compound & symmetry & case & theory & result \\
\hline
Ir2CoZn & - & (110)-cut slab, t ≈ 8 Å, outermost Co atoms replaced with Ru & DFT (PBEsol) & average nearest-neighbour interatomic distance 2.537 Å; height difference Δz between the highest and lowest atoms 6.319 Å; nearest-neighbour distance from a substitution site to the rest of the slab 2.527 Å \\
PtAg3 & Pm-3m & (311) slab, slab thickness = 7.3 Å & DFT (r2SCAN) & average nearest-neighbour interatomic distance 2.763 Å; vertical distance between the film's topmost and bottommost nuclei 6.045 Å; shortest interatomic distance 2.737 Å \\
In2S3 & Cc & -4.5% strain along the [010] axis, no transverse cell relaxation & hybrid DFT (HSE06) & average nearest-neighbour interatomic distance 2.442 Å; minimum first-shell distance around S 2.428 Å; distance from sulfur to the furthest atom in its first coordination sphere 2.743 Å \\